compound; functional; remark; decimal logarithm of the compensation charge density in cm⁻³
crystal of CuAlO2 with magnesium doping of 10^19.3 per cm³, thermally annealed at 410 °C following 410 °C growth at anion share 0.62 and copper share 1 under hydrogen at 10^−1 bar; our DFT code (r2SCAN); "hydrogen from H2 or its compound with the anion, whichever gives it the lower chemical potential; an upper limit"; 12
WS2, doped with 10^20.54 cm⁻³ Ta, grown at 1100 °C with anion share 0.9; VASP (PBEsol with hybrid band edges); an upper limit; 12